DFT results

Crystal & Symmetry & Method & Result \\
\hline
CsLiMnTe₂ & I4̄m2, #119 & r²SCAN+rVV10 & energy above hull (E_hull) 0.0 meV/atom; crystal binding energy relative to isolated atoms 3.27 eV per atom; density 4.71 g cm⁻³; ΔE_f with SOC -1.090 eV per atom \\
NbV₃O₁₀ & P4̄m2, #115 & r²SCAN+rVV10 & layer strain upon isolation from the bulk -1.0 %; bulk layer spacing d 4.11 Å; d_min (interlayer, atom to atom) 2.52 Å \\